{"compound": "Li2VF6", "space_group": "P2/m", "method": "r2SCAN+rVV10", "unit cell volume (Z = 4) [Å³]": 380.2}